| Formula | Space group | Case | Functional | Remark | Result |
|---|---|---|---|---|---|
| Sr7Zr(BO3)6 | R-3 | N on O's site, site 18f at 0.04 0.16 0.38, in the growth that favours it most | r2SCAN with HSE06 band edges | - | formation energy with the Fermi level at midgap 1.82 eV |
| amorphous 95.8SiO₂–4.2Al₂O₃ (mol%) | - | - | r2SCAN+rVV10 | a learned potential made the glass; the cells have voids | harmonic c_V at 100 K 0.259 kJ/(kg K); harmonic c_V at 150 K 0.410 kJ/(kg K); harmonic c_V at 200 K 0.538 kJ/(kg K); harmonic c_V at 250 K 0.646 kJ/(kg K); harmonic c_V at 300 K 0.737 kJ/(kg K); harmonic c_V at 400 K 0.877 kJ/(kg K) |